First-principles data

Compound  Space group  Functional  Result
V5CdTl4O15Cl  P4  r²SCAN  valence-band hole effective mass within the ab plane 3.9 m0; hole mass parallel to the c-axis 1.4 m0
VNb2Ba3O9  P-3m1  r2SCAN+U  valence-band hole effective mass within the ab plane 1.5 m0; hole mass parallel to the c-axis 25 m0
Bi2Ir2NbSc  Pmn2_1  r²SCAN  hole mass along the a-axis 0.24 m0; hole mass parallel to the c-axis 0.75 m0
Sr5Bi2Te2S6  P-3m1  r2SCAN+rVV10  valence-band hole effective mass within the ab plane 1.1 m0
C13H13N5S  P-1  r2SCAN+rVV10  hole effective mass at 7° from [1−10] 6.9 m0; m* of holes at 9° from the normal to (001) 20 m0
CuC4N10H10Cl2  P-1  r2SCAN+rVV10  hole effective mass at 13° from [110] 3.0 m0; hole effective mass at 5° from [1−10] 6.8 m0; m* of holes at 5° from the normal to (001) 28 m0
Ga3RbP6O20  C222_1  r²SCAN  hole mass along the a-axis 5.1 m0; hole mass parallel to the c-axis 11 m0
Cu2RbBr3  Cmcm  r2SCAN+rVV10  hole mass parallel to the c-axis 9.1 m0; hole effective mass along the b axis 18 m0; hole mass along the a-axis 23 m0
C11H16Cl4  P2_1  r2SCAN+rVV10  hole effective mass along the b axis 17 m0; hole mass 8° off the c-axis 29 m0
Zn2K2O3  C2/m  r²SCAN  hole effective mass along the b axis 0.77 m0; m* of holes at 22° from the normal to (001) 8.1 m0; hole effective mass at 2° from [10−1] 26 m0
thallic bromide (TlBr3)  R-3  r2SCAN+rVV10  valence-band hole effective mass within the ab plane 1.9 m0; hole mass parallel to the c-axis 3.5 m0
C14H20CoN18S2  P-1  r2SCAN+rVV10  effective mass of holes in the [1−11] direction 5.1 m0
V6NaO11  Cmc2_1  r2SCAN+U  hole mass along the a-axis 3.6 m0; hole effective mass along the b axis 5.2 m0; hole mass parallel to the c-axis 22 m0
neodymium oxytungstate (Nd2WO6)  C2/c  r²SCAN  hole mass parallel to the c-axis 0.92 m0
AcSr2TlS4  P2/m  r2SCAN+rVV10  hole effective mass at 10° from [101] 0.36 m0; hole effective mass along the b axis 0.55 m0; hole effective mass at 11° from [10−1] 1.9 m0
CdMgO2  R-3m  r²SCAN  valence-band hole effective mass within the ab plane 2.1 m0; hole mass parallel to the c-axis 0.78 m0
KSnMoF6  P3  r2SCAN+U  valence-band hole effective mass within the ab plane 3.5 m0
Mn3OF8  P-1  r2SCAN+U  hole effective mass at 3° from [1−10] 2.8 m0; hole effective mass at 13° from [110] 35 m0
LuNpO4  R-3m  r²SCAN  valence-band hole effective mass within the ab plane 1.7 m0; hole mass parallel to the c-axis 3.8 m0
TiCr2Ag2Se6  P-31m  r²SCAN  valence-band hole effective mass within the ab plane 0.33 m0; hole mass parallel to the c-axis 0.95 m0
Np3Ba2Se8  C2/m  r2SCAN+rVV10  hole effective mass along the b axis 8.1 m0; hole eff. mass (16° from bc-plane normal) 12 m0; hole mass 16° off the c-axis 34 m0
Ba2OSe  Pnma  r2SCAN+rVV10  hole mass parallel to the c-axis 2.6 m0; hole mass along the a-axis 2.7 m0; hole effective mass along the b axis 2.9 m0
IrSr2Cs2O6  C2/m  r²SCAN  effective mass of holes at 2° to the a-axis 2.6 m0; m* of holes at 2° from the normal to (001) 26 m0
HfCdTeO6  P-31c  r²SCAN  valence-band hole effective mass within the ab plane 2.5 m0; hole mass parallel to the c-axis 3.4 m0
Ca3CuNi2(PO4)4  C2/c  r2SCAN+U  hole effective mass along the b axis 5.3 m0
C2H10As2N2O4  C2/c  r2SCAN+rVV10  hole effective mass along the b axis 1.4 m0; hole effective mass perpendicular to the bc plane 1.9 m0; hole mass parallel to the c-axis 14 m0
ScBaTlF6  P312  r²SCAN  valence-band hole effective mass within the ab plane 9.0 m0; hole mass parallel to the c-axis 9.4 m0
Ba2MgSi2O7  P-421m  r²SCAN  valence-band hole effective mass within the ab plane 17 m0; hole mass parallel to the c-axis 4.4 m0
MnSrAsF  P4/nmm  r²SCAN  valence-band hole effective mass within the ab plane 0.44 m0
Cu6TeSe2  C2/c  r²SCAN  effective mass of holes in the [10−1] direction 0.22 m0; m* of holes at 21° from the normal to (001) 0.77 m0; hole effective mass along the b axis 5.3 m0
MgBaTe2  Pnma  r2SCAN+rVV10  hole mass along the a-axis 0.19 m0; hole effective mass along the b axis 2.5 m0
AcBiPa2O8  Pmmm  r²SCAN  hole effective mass along the b axis 0.55 m0; hole mass along the a-axis 1.2 m0; hole mass parallel to the c-axis 1.4 m0